Simulation summary

At the DFT-HSE06 level, Ni5Nb4O15 [P-3] shows a formation energy of -2.22 eV/atom.
At the DFT-r2SCAN level, a neutral Te vacancy in BiGaTeO6 [P312] (Te-rich) shows a formation energy of 9.77 eV.
According to SCAN, Ta2Mo3 [C2/m] has a formation energy of -0.11 eV/atom.
At the DFT-r2SCAN level, orthorhombic LaMgNiAl [Cmc21, no. 36] shows a states at the Fermi level per eV per atom of its element (La 5d) of 0.61, a states at the Fermi level per eV per atom of its element (La 4f) of 0.050, a states at the Fermi level per eV per atom of its element (Ni 3d) of 0.21 and a states at the Fermi level per eV per atom of its element (Al 3p) of 0.27.